Simulation summary

Q: What does r2SCAN give for Cu5ZnGaAl2 (space group Cmc21)?
A: The E above hull is 111 meV atom⁻¹, the cohesion energy is 3.52 eV atom⁻¹, the total DOS at the Fermi energy is 0.28 per eV per atom, the unrenormalised electronic heat capacity coefficient is 5.94 mJ/(mol K²) and the theoretical density is 6.94 g/cm³.

Task: estimate the r2SCAN result for Al$_{10}$Ir$_{2}$La (space group #63).
Answer: E above hull 0.0 meV atom⁻¹, cohesion energy 4.78 eV atom⁻¹, total DOS at the Fermi energy 0.32 per eV per atom, unrenormalised electronic heat capacity coefficient 9.6 mJ/(mol K²), theoretical density 6.15 g/cm³ and E$_{form}$ (SOC) -0.613 eV atom⁻¹

Q: What does r2SCAN give for Ag$_{6}$Al$_{2}$La (space group #123)?
A: The E above hull is 39 meV atom⁻¹, the cohesion energy is 3.35 eV atom⁻¹, the total DOS at the Fermi energy is 0.39 per eV per atom, the unrenormalised electronic heat capacity coefficient is 8.28 mJ/(mol K²) and the theoretical density is 7.87 g/cm³.

Q: What does r2SCAN give for Mg2Au8Ga (space group Immm)?
A: The E above hull is 32 meV atom⁻¹, the cohesion energy is 3.37 eV atom⁻¹, the total DOS at the Fermi energy is 0.26 per eV per atom, the unrenormalised electronic heat capacity coefficient is 6.7 mJ/(mol K²), the theoretical density is 14.48 g/cm³ and the E$_{form}$ (SOC) is -0.315 eV atom⁻¹.

Q: What does r2SCAN give for AgO$_{8}$Pd$_{4}$ (space group #166)?
A: The E above hull is 87 meV atom⁻¹, the cohesion energy is 3.62 eV atom⁻¹, the total DOS at the Fermi energy is 0.18 per eV per atom, the unrenormalised electronic heat capacity coefficient is 5.3 mJ/(mol K²) and the theoretical density is 6.04 g/cm³.

Q: What does r2SCAN give for CoNiSb$_{2}$Zr$_{4}$ (space group #6)?
A: The E above hull is 70 meV atom⁻¹, the cohesion energy is 5.27 eV atom⁻¹, the total DOS at the Fermi energy is 0.52 per eV per atom, the unrenormalised electronic heat capacity coefficient is 9.76 mJ/(mol K²), the theoretical density is 7.58 g/cm³ and the E$_{form}$ (SOC) is -0.620 eV atom⁻¹.

Q: What does r2SCAN give for MnPd$_{3}$Zn$_{12}$ (space group #123)?
A: The E above hull is 20 meV atom⁻¹, the cohesion energy is 2.36 eV atom⁻¹, the total DOS at the Fermi energy is 0.31 per eV per atom, the unrenormalised electronic heat capacity coefficient is 11.5 mJ/(mol K²) and the theoretical density is 8.67 g/cm³.

Task: estimate the r2SCAN result for Ir$_{4}$NiW$_{3}$ (space group #139).
Answer: E above hull 54 meV atom⁻¹, cohesion energy 7.38 eV atom⁻¹, total DOS at the Fermi energy 0.52 per eV per atom, unrenormalised electronic heat capacity coefficient 9.76 mJ/(mol K²), theoretical density 20.01 g/cm³ and E$_{form}$ (SOC) -0.245 eV atom⁻¹

Task: estimate the r2SCAN result for AgCu$_{2}$Se$_{4}$Sn (space group #121).
Answer: E above hull 10 meV atom⁻¹, cohesion energy 3.31 eV atom⁻¹, total DOS at the Fermi energy 0.58 per eV per atom, unrenormalised electronic heat capacity coefficient 10.96 mJ/(mol K²), theoretical density 5.82 g/cm³ and E$_{form}$ (SOC) -0.301 eV atom⁻¹

Q: What does r2SCAN give for Ta3V3Pt2 (space group R32)?
A: The E above hull is 6 meV atom⁻¹, the cohesion energy is 6.63 eV atom⁻¹, the total DOS at the Fermi energy is 0.77 per eV per atom, the unrenormalised electronic heat capacity coefficient is 14.48 mJ/(mol K²), the theoretical density is 14.45 g/cm³ and the E$_{form}$ (SOC) is -0.485 eV atom⁻¹.

Q: What does r2SCAN give for Sr2IrZn3Ge4 (space group P-4m2)?
A: The E above hull is 94 meV atom⁻¹, the cohesion energy is 3.47 eV atom⁻¹, the total DOS at the Fermi energy is 0.43 per eV per atom, the unrenormalised electronic heat capacity coefficient is 10.2 mJ/(mol K²), the theoretical density is 7.17 g/cm³ and the E$_{form}$ (SOC) is -0.402 eV atom⁻¹.

Task: estimate the r2SCAN result for Tm5NiPb3 (space group P63/mcm) (remark: 4f levels left out).
Answer: E above hull 8 meV atom⁻¹, total DOS at the Fermi energy 0.69 per eV per atom, unrenormalised electronic heat capacity coefficient 14.58 mJ/(mol K²), theoretical density 11.02 g/cm³ and E$_{form}$ (SOC) -0.647 eV atom⁻¹

Q: What does r2SCAN give for Zn4Ga2Al (space group R-3m)?
A: The E above hull is 90 meV atom⁻¹, the cohesion energy is 2.08 eV atom⁻¹, the total DOS at the Fermi energy is 0.29 per eV per atom, the unrenormalised electronic heat capacity coefficient is 4.69 mJ/(mol K²) and the theoretical density is 6.39 g/cm³.

Q: What does r2SCAN give for Ag$_{3}$In$_{4}$ (space group #191)?
A: The E above hull is 96 meV atom⁻¹, the cohesion energy is 2.57 eV atom⁻¹, the total DOS at the Fermi energy is 0.36 per eV per atom, the unrenormalised electronic heat capacity coefficient is 5.95 mJ/(mol K²) and the theoretical density is 8.54 g/cm³.

Q: What does r2SCAN give for AlBaCuZn (space group #160)?
A: The E above hull is 17 meV atom⁻¹, the cohesion energy is 3.00 eV atom⁻¹, the total DOS at the Fermi energy is 0.54 per eV per atom, the unrenormalised electronic heat capacity coefficient is 5.08 mJ/(mol K²) and the theoretical density is 5.07 g/cm³.

Q: What does r2SCAN give for Au$_{2}$InZr$_{3}$ (space group #123)?
A: The E above hull is 45 meV atom⁻¹, the cohesion energy is 4.89 eV atom⁻¹, the total DOS at the Fermi energy is 0.80 per eV per atom, the unrenormalised electronic heat capacity coefficient is 11.34 mJ/(mol K²), the theoretical density is 10.65 g/cm³ and the E$_{form}$ (SOC) is -0.525 eV atom⁻¹.